Computed values

NbMoGe4 (C2/m, no. 12)
functional: r²SCAN
average volume per atom: 15.6 Å3/atom

Co4NiVS8 (R3m, no. 160), ε_biax = +1% in the (0001) plane
functional: PBEsol
average volume per atom: 14.3 Å3/atom

Mg2CrRh9 (P4/mmm)
functional: r²SCAN
average volume per atom: 14.0 Å3/atom

GaAlP2 (R-3m, no. 166)
functional: PET-OMAD-S (machine-learned potential)
average volume per atom: 20.5 Å3/atom

Zr4Ru (I4/m, no. 87)
functional: r²SCAN
average volume per atom: 20.7 Å3/atom

La2Ni4Sn3Sb (P-4m2)
functional: r²SCAN
average volume per atom: 20.3 Å3/atom

Al2CS (I-42d, no. 122)
functional: r²SCAN
average volume per atom: 15.2 Å3/atom

titanium orthosilicate (TiSiO4) (I-4m2, no. 119)
functional: PET-OMAD-S (machine-learned potential)
average volume per atom: 20.6 Å3/atom